crystal  space group  functional  remark  highest-frequency Γ mode without LO–TO splitting [cm^-1]
K2LiSb  #160  HSEsol  without LO-TO splitting  259
Ca3ZnO  #221  SevenNet-0 (machine-learned potential)  without LO-TO splitting  213